DFT results

zinc molybdate (P21/c)
functional: PET-OMat-S (machine-learned potential)
conventional cell volume (Z = 4): 644.6 Å³

In2ScAlO6 (P4/mmm)
functional: MACE-MPA-0 (machine-learned potential)
conventional cell volume: 120.1 Å³
number of atoms in the cell: 10

CaInN (P4/nmm)
functional: DFT-r2SCAN
conventional cell volume: 110.0 Å³
number of formula units Z: 2
volume per atom: 18.33 Å³

ZrRuCoAl (F-43m)
functional: DFT (LDA)
conventional cell volume (16 atoms): 223.0 Å³

Mg4PdAu2 (R-3m)
functional: DFT-r2SCAN
conventional cell volume (hexagonal axes, Z = 3): 390.3 Å³

KBiZr2O6 (Pmm2)
functional: DFT-PBE
conventional cell volume (Z = 1): 148.3 Å³

ordered Ba0.5Sr1.5MgAs0.5P1.5 (Cm)
functional: DFT-PBEsol
conventional cell volume (20 atoms): 550.3 Å³

chalcopyrite copper indium sulfide (I-42d)
functional: DFT-HSE06
conventional cell volume (Z = 4): 344.7 Å³
volume per atom: 21.54 Å³